Computed values

Task: estimate the r2SCAN result for TlAuCl6 (F-43m).
Answer: volume of the conventional unit cell 958.4 Å³ and number of formula units Z 4

Q: What does MACE-MPA-0+D3(BJ) (machine-learned potential) give for Ba2O6TiZr (Pmm2)?
A: The volume of the unit cell is 142.1 Å³, the number of formula units Z is 1 and the volume per atom is 14.21 Å³.

Task: estimate the optB88-vdW result for Rh2Zn7 (P-31m).
Answer: unit cell volume (Z = 1) 127.4 Å³

Task: estimate the PBEsol result for Ni2NCl (P-4m2).
Answer: cell volume V (Z = 1) 49.57 Å³

Q: What does HSE06 give for SrAuGa3 (I4mm)?
A: The volume of the unit cell is 213.6 Å³, the number of formula units Z is 2 and the volume per atom is 21.36 Å³.

Q: What does r2SCAN+rVV10 give for BaBi2Cd (I4/mmm)?
A: The conventional cell volume (16 atoms) is 534.9 Å³.

Task: estimate the vdW-DF-cx result for IK2O6Y (Fm-3m).
Answer: volume of the conventional unit cell 572.7 Å³ and number of atoms in the cell 40

Q: What does PBEsol give for PuMg2 (Fd-3m)?
A: The unit cell volume is 590.7 Å³ and the number of formula units Z is 8.

Task: estimate the PBEsol result for CdInPtZn (P4mm).
Answer: unit cell volume 70.58 Å³, number of atoms in the cell 4 and volume per atom 17.64 Å³

Q: What does r2SCAN give for Au2Ca5Sb (I4/mcm)?
A: The unit-cell volume (Z = 4) is 923.5 Å³.

Q: What does r2SCAN give for Lu12O28Ta3W (P1)?
A: The unit cell volume is 558.8 Å³ and the number of formula units Z is 1.

Q: What does SevenNet-l3i5 (machine-learned potential) give for GeMnSc (I4/mmm)?
A: The cell volume V (12 atoms) is 205.0 Å³ and the volume per atom is 17.08 Å³.

Task: estimate the r2SCAN-L result for CrRh3 (Pm-3m).
Answer: cell volume V 54.67 Å³ and number of atoms in the cell 4

Q: What does LDA give for NiPdSi2 (Pmn21)?
A: The unit-cell volume (8 atoms) is 104.0 Å³ and the volume per atom is 13.00 Å³.

Q: What does GFN1-xTB (tight binding) give for MoWS2Se2 (P-6m2)?
A: The unit-cell volume is 109.2 Å³, the number of formula units Z is 1 and the volume per atom is 18.21 Å³.

Q: What does r2SCAN+rVV10 give for PbHfI6 (C2/m)?
A: The cell volume V is 660.5 Å³ and the number of formula units Z is 2.